When damiaoite (In2Pt) is calculated with MS2, the unit cell volume (12 atoms) is 257.3 Å³.

We ran r²SCAN on Ga2ZnPdLa in I-4m2 and found that its unit cell volume (10 atoms) is 196.1 Å³.

When beta-quartz silicon dioxide is calculated with r²SCAN, the unit cell volume (9 atoms) is 122.9 Å³.

When NbHf3N4 in R-3m is calculated with r²SCAN, the conventional cell volume (hexagonal axes) is 273.3 Å³ and the number of atoms in the cell is 24.

We ran r2SCAN+rVV10 on spinel magnesium thiochromite and found that its cell volume V (Z = 8) is 1046 Å³.

We ran HSE on WLuTlO6 in Pc and found that its unit cell volume (Z = 2) is 234.2 Å³.

When AlSiS in R-3m is calculated with r2SCAN+D3(BJ), the cell volume V (hexagonal axes, Z = 6) is 382.3 Å³ and the volume per atom is 21.24 Å³.

When InV3C2 in P63/mmc is calculated with r²SCAN, the conventional cell volume (Z = 2) is 141.2 Å³.

We ran BEEF-vdW on Al9Ni2Co4 in R3 and found that its volume of the unit cell (hexagonal axes, 45 atoms) is 621.7 Å³.

We ran rev-vdW-DF2 on FeMnSe2 in P-4m2 and found that its unit cell volume is 72.41 Å³, its number of formula units Z is 1 and its volume per atom is 18.10 Å³.

We ran HSE on FeNi3 in I4/mmm (remark: doubtful) and found that its unit cell volume (Z = 2) is 89.94 Å³ and its volume per atom is 11.24 Å³.

When tetragonal iron hemiboride is calculated with vdW-DF3-opt2, the cell volume is 105.6 Å³, the number of formula units Z is 4 and the volume per atom is 8.800 Å³.

When Y5B in Cmcm is calculated with r²SCAN, the volume of the unit cell (24 atoms) is 672.7 Å³.

We ran r²SCAN on PdTa2 in I4/mcm and found that its unit cell volume is 207.4 Å³ and its number of atoms in the cell is 12.

We ran GGA-PBEsol on Al4Ru5Mn in P4/mmm and found that its unit cell volume is 130.7 Å³ and its number of atoms in the cell is 10.

When NaKI2Cl4 in P-1 is calculated with r2SCAN+D4, the volume of the conventional unit cell (8 atoms) is 263.4 Å³.

We ran r²SCAN on CuRb2P3S9 in P1 and found that its cell volume V is 424.1 Å³ and its number of atoms in the cell is 15.

When Y2GeS in R-3m is calculated with HISS, the volume of the conventional unit cell (hexagonal axes) is 283.2 Å³ and the number of formula units Z is 3.

When AlRu2Ta in P4/mmm is calculated with GGA-PBEsol, the unit cell volume is 57.49 Å³ and the number of formula units Z is 1.

When Zn3CaO4 in Pm is calculated with MACE-MPA-0 (machine-learned potential), the unit-cell volume (8 atoms) is 109.3 Å³.

We ran GGA-PBEsol on CdMgTe2 in Cm and found that its cell volume is 270.4 Å³, its number of formula units Z is 2 and its volume per atom is 33.80 Å³.

We ran r²SCAN on RuNdBa2O6 in C2/m and found that its volume of the unit cell is 307.4 Å³ and its number of atoms in the cell is 20.

We ran MACE-MPA-0 (machine-learned potential) on AlY in Cmcm and found that its unit-cell volume (Z = 4) is 194.8 Å³ and its volume per atom is 24.35 Å³.

We ran r2SCAN+U on Fe7WP12O48 in P1 and found that its unit-cell volume (68 atoms) is 867.0 Å³.

We ran GGA-PBEsol on B2 MoW in Pm-3m and found that its conventional cell volume is 30.93 Å³ and its number of formula units Z is 1.

When Cd2SrSb2 in P-3m1 is calculated with GGA-PBEsol, the volume of the unit cell (Z = 1) is 148.4 Å³.

We ran PET-OMat-S (machine-learned potential) on CuGaSi in P42/mmc and found that its unit cell volume (6 atoms) is 97.11 Å³.

We ran PET-OMat-S (machine-learned potential) on ordered GeS0.2Te0.8 in I4/mmm and found that its unit cell volume is 519.3 Å³ and its number of atoms in the cell is 20.

When SnRh2K2O6 in C2/m is calculated with r²SCAN, the cell volume V is 309.8 Å³, the number of formula units Z is 2 and the volume per atom is 14.08 Å³.

When SnGeTe3 in P21/c is calculated with rev-vdW-DF2, the unit cell volume is 663.2 Å³, the number of formula units Z is 4 and the volume per atom is 33.16 Å³.

We ran r²SCAN on Al6Cr in Cmcm and found that its cell volume V is 439.9 Å³ and its number of formula units Z is 4.

We ran GGA-PBEsol on delafossite CuScO2 in R-3m and found that its conventional cell volume (hexagonal axes, 12 atoms) is 151.3 Å³ and its volume per atom is 12.61 Å³.